Computed values

With PBEsol+DMFT, we obtain for Nb6AlGa in Pm-3 an electronic heat capacity coefficient of 34.320 mJ/(mol K²).
Calculations on Zr5TiSn2 in I4/mmm with PBEsol+DMFT yield an electronic heat capacity coefficient of 25.848 mJ/(mol K²).
With PBEsol+DMFT, we obtain for Cr3Si-type Mo3Sn (under biaxial strain of +1.6% in the (110) plane) an electronic heat capacity coefficient of 6.656 mJ/(mol K²).
With PBEsol+DMFT, we obtain for Ni3Au4 in I4/mmm (+2.4% uniaxial strain along [100]) an electronic heat capacity coefficient of 35.812 mJ/(mol K²).
With PBEsol+DMFT, we obtain for Ti3RhZn2(110) in P4mm (4.4 Å thick film) an electronic heat capacity coefficient of 17.766 mJ/(mol K²).
Calculations on ZrTiSi in P4/nmm (1 + 1 superlattice) with PBEsol+DMFT yield an electronic heat capacity coefficient of 5.043 mJ/(mol K²).
With PBEsol+DMFT, we obtain for WMoPt2 in Pmm2 an electronic heat capacity coefficient of 7.428 mJ/(mol K²).
With PBEsol+DMFT, we obtain for MoAl5 in R-3c an electronic heat capacity coefficient of 4.056 mJ/(mol K²).
Experiment gives Co2B (I4/mcm) a Sommerfeld coefficient of 13.401 mJ/(mol K²). With PBEsol+DMFT, we obtain for Co2B in Fddd an electronic heat capacity coefficient of 25.674 mJ/(mol K²).
Calculations on MgZr3Co2(101) in P4/mmm (5.9 Å thick film) with PBEsol+DMFT yield an electronic heat capacity coefficient of 17.280 mJ/(mol K²).
With PBEsol+DMFT, we obtain for CrCo5 in P-62m an electronic heat capacity coefficient of 40.932 mJ/(mol K²).
With PBEsol+DMFT, we obtain for Y7Ni2Te2 in Imm2 an electronic heat capacity coefficient of 21.55 mJ/(mol K²).